At the r2SCAN meta-GGA level, SrBiSbO6 (P-31c) (at T = 300 K) shows a lattice thermal conductivity along the a axis of 8.2 W m-1 K-1, a lattice thermal conductivity along [010] of 8.2 W m-1 K-1 and a LTC along the c-axis of 3.5 W m-1 K-1. According to r2SCAN meta-GGA, Sr4Ni3C5 (C2/m) has an imaginary part of the dielectric constant due to interband transitions at 3 eV of 7.2 and an imaginary part of the dielectric constant due to interband transitions at 5 eV of 3.6. At the r2SCAN+rVV10 with HSE06 band edges level, YGe(010) on top of calcium sulfate (100) (remark: this method failed a lab check: a barrier's change between two metals on one substrate) shows an n-type SBH of 1.94 eV and a p-type SBH of 6.28 eV. According to HSE12, BaOsF6 (R-3m) has a computed energy gap between occupied and unoccupied states of 2.860 eV and a maximum site-projected spin moment of 1.270 μ_B.